DFT results

GeLi₂PbSe₄ [I4̄2m, No. 121] by WC => cell volume (16 atoms) 379.6 Å³
AlN₃Sc₂ [Immm, No. 71] by PET-OMat-S (machine-learned potential) => unit-cell volume (12 atoms) 127.2 Å³
InS [C2/m, No. 12] by rev-vdW-DF2 => unit cell volume (Z = 4) 189.0 Å³
Mg₃NiSc₄ [Im3̄m, No. 229] by PET-OMAD-S (machine-learned potential) => unit-cell volume (16 atoms) 323.0 Å³
MgCoTe3 [Pmn21] by r2SCAN+rVV10 => conventional cell volume 1894 Å³, number of atoms in the cell 80, volume per atom 23.67 Å³
AgMg₃Pt₂ [P4/mmm, No. 123] by SevenNet-l3i5 (machine-learned potential) => cell volume V 100.8 Å³, number of formula units Z 1
AlBaGaIn₆ [P4mm, No. 99] by MACE-MPA-0 (machine-learned potential) (remark: doubtful: it relaxed to a cell whose proportions differ from the given one's by over 8%) => cell volume V 245.7 Å³, number of formula units Z 1
AuLaSn [F4̄3m, No. 216] by DFT (LDA) => volume of the unit cell 319.3 Å³, number of atoms in the cell 12